DFT results

[r2SCAN+rVV10] film of tetragonal TiSb2(110) on α-Al(111): interface separation energy = 1.78 J/m², shortest nearest-neighbor distance across the interface = 2.71 Å, CPD = 0.496 eV
[r2SCAN+U] CrO3V in P1: convex hull distance ΔE_hull = 9 meV atom⁻¹, D_calc = 5.05 g/cc
[r²SCAN] ordered Ba0.5Ca0.5PtSn2 in Amm2: shear modulus = 24.1 GPa, Young's modulus = 63.7 GPa, Poisson's ratio σ = 0.32, D_calc = 8.48 g/cc, bulk modulus = 55.3 GPa, universal anisotropy index A^U = 1.4
[r²SCAN] CaInMg in P4/nmm, at 4 GPa: a-axis lattice constant = 4.349 Å, cell parameter along the c axis = 8.087 Å, D_calc = 3.891 g/cc, mean NN distance = 3.029 Å, shortest Ca nearest-neighbour distance = 3.187 Å, longest Ca bond length in the first coordination shell = 3.914 Å
[r²SCAN] Ge2Mg4PdPt in P-6m2: Fermi-level DOS including spin-orbit effects = 0.21 per eV per atom
[r²SCAN] LaO12Sr3Ti4 in Im-3: calculated bandgap energy = 0.00 eV
[AM05] Ni5Ta in Cmmm, -1.5% biaxial strain in the (001) plane: electronic DOS in a window of about ±0.2 eV centered on the Fermi energy = 0.789 states/eV per atom
[r2SCAN+U+rVV10] Br6CsLiMo in C2: convex hull distance ΔE_hull = 94 meV atom⁻¹, D_calc = 3.70 g/cc
[r2SCAN+rVV10] BaCuMnTe3 in Cmcm: E_f = -0.88 eV/atom
[MACE-MPA-0 (machine-learned potential)] lanthanum scandium oxide (LaScO3) in Imma: frequency of the lowest Γ-point optical mode (negative values denote imaginary frequencies) = 58.47 cm⁻¹
[r2SCANh] CaCuFTe in P4/nmm, +1.5% biaxial strain in the (001) plane, other dimensions held: calculated Eg (direct) = 2.709 eV, elastic strain energy = 3.869 meV atom⁻¹, mean biaxial stress (tension positive) = 2.117 GPa
[r²SCAN] LaNi6Si4 in P-6m2: real part of the dielectric constant at a wavelength of 633 nm = 0.58, dielectric loss factor ε″ at 633 nm wavelength = 19
[r²SCAN] AgCu3Sr4 in Pmm2: reflectance at a wavelength of 450 nm = 51 %, reflectance at a wavelength of 550 nm = 64 %, reflectance at a wavelength of 633 nm = 65 %, reflectance at a wavelength of 650 nm = 65 %
[HSE06 + spin-orbit coupling] AlAs0.5625P0.4375/Al0.8125Ga0.1875As0.5625P0.4375 on GaAs(001): conduction band offset Ec(Al0.8125Ga0.1875As0.5625P0.4375) − Ec(AlAs0.5625P0.4375) = 0.096 eV, valence band offset Ev(AlAs0.5625P0.4375) − Ev(Al0.8125Ga0.1875As0.5625P0.4375) = -0.115 eV, calculated bandgap of AlAs0.5625P0.4375 = 1.914 eV, calculated bandgap of Al0.8125Ga0.1875As0.5625P0.4375 = 1.895 eV
[r²SCAN] Y4Pt3Ga16 in P4/mmm: reflectance at a wavelength of 450 nm = 60 %, reflectance at a wavelength of 550 nm = 60 %, reflectance at a wavelength of 633 nm = 62 %, reflectance at a wavelength of 650 nm = 62 %
[r²SCAN] epsilon-Cu3Sn in Pmmn, (010) facet, top layer 2 Cu, then CuSn: WF = 4.51 eV
[r²SCAN] AgAu2 in Cmcm: interband ε2 at 0.5 eV = 56, interband ε2 at 0.75 eV = 26, interband ε2 at 1 eV = 11, interband ε2 at 1.25 eV = 5.0, interband ε2 at 1.5 eV = 2.8, interband ε2 at 2 eV = 1.2
[r2SCAN+rVV10] ordered InBr0.2Cl0.8 in I4/m: convex hull distance ΔE_hull = 85 meV atom⁻¹, atomisation energy per atom = 2.87 eV/atom, D_calc = 4.15 g/cc
[r2SCAN+U] CoO13Te6 in P-1: rms vibrational amplitude of Co in the a direction at 298 K = 0.089 Å, √⟨u_b²⟩ of Co at 298 K = 0.083 Å, Co c-axis RMS displacement at 298 K = 0.084 Å, rms vibrational amplitude of Te in the a direction at 298 K = 0.087 Å, √⟨u_b²⟩ of Te at 298 K = 0.087 Å, Te c-axis RMS displacement at 298 K = 0.087 Å
[PBEsol] Ag2RaSe4Si in I222, (010) facet, 10.9 Å film: surface ionization potential = 4.81 eV
[r²SCAN] Zn6Ga8Al in P-31m: shortest Zn–Ga bond length = 2.59 Å, shortest Zn–Al bond length = 2.68 Å
[r²SCAN] CCa2Ge2Ir2 in C2/m: main component Vzz of the EFG tensor at Ca = 0.97 ×10²¹ V/m², Ca quadrupolar asymmetry parameter ηQ = 0.24, Ca quadrupolar coupling magnitude = 0.957 MHz, highest nuclear quadrupole resonance frequency of calcium = 0.204 MHz, main component Vzz of the EFG tensor at Ge = 9.94 ×10²¹ V/m², Ge quadrupolar asymmetry parameter ηQ = 0.01
[HSE06] O7S3Si2Y4 in I41/amd, mobile electrons: maximum power factor per unit relaxation time (PF/τ) at 300 K = 5.2 ×10¹⁰ W/(m K² s), maximum power factor per unit relaxation time (PF/τ) at 600 K = 9.9 ×10¹⁰ W/(m K² s), maximum power factor per unit relaxation time (PF/τ) at 900 K = 11 ×10¹⁰ W/(m K² s)
[r²SCAN] cubic aluminium nitride in F-43m, (110) facet, top layer AlN, then AlN: E_surf = 2.52 J/m²
[SevenNet-l3i5 (machine-learned potential)] Mg2O4Pt in Cmmm: frequency of the lowest Γ-point optical mode (negative values denote imaginary frequencies) = 126.8 cm⁻¹
[r2SCAN+rVV10] CuTa2 in I4/mcm: volume = 15.7 Å³ per atom
[PBEsol] CoMn2RhZn4 in P4/mmm, 2 + 2 superlattice: volume = 12.8 Å³ per atom
[PET-OMAD-S (machine-learned potential)] RhSc2Zn in Fm-3m: frequency of the lowest Γ-point optical mode (negative values denote imaginary frequencies) = 101.2 cm⁻¹
[r²SCAN] MnNbV in Imma: Néel temperature = 792 K, mean-field estimate of the ordering temperature = 1140 K
[r2SCANh] double perovskite Ba2CoO6Re: largest local moment = 2.62 μ_B, magnetic polarization J = 0.00 T, energy by which FM order is favored over the best competing order = -23 meV per magnetic atom
[r²SCAN] O10P2Ti2Zn in Fdd2: hole effective mass along the c axis = 1.4 m0, mh* along a = 8.8 m0
[r2SCAN+U] Ba2GdO6Pu in Fm-3m: convex hull distance ΔE_hull = 0.0 meV atom⁻¹, D_calc = 7.62 g/cc